{"formula": "MgZrNi2Bi2 intermetallic", "sg": "I-42d, no. 122", "case": "(001) surface plane, outermost layer MgZrBi2, subsurface 2 Ni, from the bulk band edges", "xc": "r²SCAN", "surface ionization energy [eV]": 3.6}
{"formula": "YAl3Cl12", "sg": "P3112", "case": "(10-12) surface, ending in Cl over 2 Cl, from the bulk band edges", "xc": "r²SCAN+rVV10", "surface ionization energy [eV]": 8.4}
{"formula": "boron oxide-II", "case": "(010) surface plane, outermost layer O, subsurface B, from the bulk band edges", "xc": "r²SCAN", "surface ionization energy [eV]": 8.3}
{"formula": "YAgSnTe3", "sg": "P21/m", "case": "(010) surface, 8.5 Å film", "xc": "r²SCAN", "surface ionization energy [eV]": 5.4}
{"formula": "Ag2GeS2Te", "sg": "Imm2, no. 44", "case": "(010) surface plane, 17.8-Å-thick slab", "xc": "r²SCAN", "surface ionization energy [eV]": 5.2}
{"formula": "Pt2SSe3", "case": "two-dimensional (2D) nanosheet", "xc": "HSE", "ionization energy [eV]": 6.3}
{"formula": "RbSF5", "sg": "Pnma, no. 62", "case": "(210) surface plane", "xc": "r²SCAN+rVV10", "surface ionization energy [eV]": 7.2}
{"formula": "barium cuprate", "sg": "Cmcm, no. 63", "case": "(010) surface plane, outermost layer O, subsurface Ba, from the bulk band edges", "xc": "r²SCAN", "surface ionization energy [eV]": 2.6}
{"formula": "SnGeSb4Te8", "sg": "Pm, no. 6", "case": "two-dimensional (2D) nanosheet, layer number N = 1", "xc": "PBEsol+D3", "remark": "doubtful", "surface ionization energy [eV]": 5.2}
{"formula": "monoclinic lanthanum disulfide", "case": "(001) surface plane, outermost layer LaS, subsurface S, from the bulk band edges", "xc": "r²SCAN", "surface ionization energy [eV]": 4.4}
{"formula": "Ag2MoO4", "sg": "Fd-3m", "case": "(100) surface", "xc": "r²SCAN", "surface ionization energy [eV]": 6.3}
{"formula": "lithium strontium niobium nitride Li3Sr2NbN4", "sg": "Pnnm, no. 58", "case": "(001) surface plane, outermost layer 2 Li (out of Li2SrN2), subsurface SrN2 (out of Li2SrN2) and Li2Sr2Nb2N4, from the bulk band edges", "xc": "r²SCAN", "surface ionization energy [eV]": 3.0}
{"formula": "CuAuSeS3", "sg": "P21/m", "case": "(10-2) surface, ending in half a plane of Se2S4 over S, from the bulk band edges", "xc": "r²SCAN", "surface ionization energy [eV]": 5.7}
{"formula": "Ti3Sn7O20", "sg": "Cmmm", "case": "(100) surface, ending in 5 O over Ti3Sn7O10, from the bulk band edges", "xc": "HSE", "surface ionization energy [eV]": 8.8}
{"formula": "Ba3O2S", "sg": "P-3m1, no. 164", "case": "(10-11) surface plane, outermost layer a half-occupied layer of S, subsurface Ba, from the bulk band edges", "xc": "r²SCAN", "surface ionization energy [eV]": 4.4}
{"formula": "barium hexahydroxocuprate(II)", "sg": "P21/c, no. 14", "case": "(010) surface plane, outermost layer H, subsurface a half-occupied layer of O4H2 and BaH, from the bulk band edges", "xc": "r²SCAN", "surface ionization energy [eV]": 4.6}
{"formula": "magnesium zinc sulfide MgZn3S4", "sg": "Pm, no. 6", "case": "(010) surface plane, outermost layer MgZnS2, subsurface Zn2S2, from the bulk band edges", "xc": "r²SCAN", "surface ionization energy [eV]": 6.1}
{"formula": "CuInSiTe4", "sg": "I-4", "case": "(110) surface, ending in Te over Si, from the bulk band edges", "xc": "r²SCAN+rVV10", "surface ionization energy [eV]": 5.3}
{"formula": "BaBi6O4(PO4)4", "sg": "P-1, no. 2", "case": "(001) surface plane, outermost layer Bi, subsurface O, from the bulk band edges", "xc": "r²SCAN", "surface ionization energy [eV]": 6.1}
{"formula": "strontium molybdenum oxide Sr2MoO4", "sg": "Pbca, no. 61", "case": "(001) surface plane, outermost layer a half-occupied layer of O, subsurface O, Sr2Mo, O, 2 O and O, from the bulk band edges", "xc": "r²SCAN+U", "surface ionization energy [eV]": 3.9}
{"formula": "bismuth tungstate", "sg": "C2/m, no. 12", "case": "(001) surface plane, outermost layer Bi, subsurface O, from the bulk band edges", "xc": "HSE", "surface ionization energy [eV]": 6.1}
{"formula": "InAlPSb", "sg": "Cc, no. 9", "case": "(010) surface plane, 17.0-Å-thick slab", "xc": "SCAN", "surface ionization energy [eV]": 5.1}
{"formula": "gallium selenide", "case": "two-dimensional (2D) nanosheet, two monolayers stacked with a 180° twist, selenium above selenium", "xc": "rev-vdW-DF2", "ionization energy [eV]": 5.8}
{"formula": "BaSrTeSe", "sg": "R3m, no. 160", "case": "(10-11) surface plane, outermost layer a half-occupied layer of Ba, subsurface Te, from the bulk band edges", "xc": "HSE", "surface ionization energy [eV]": 4.3}